First-principles data

## Ca3ZnO4 (Imm2)
rigid-ion Morse (force field) results
remark: doubtful: it relaxed to a cell whose proportions differ from the given one's by over 8%
unit-cell volume (16 atoms): 245.5 Å³
volume per atom: 15.34 Å³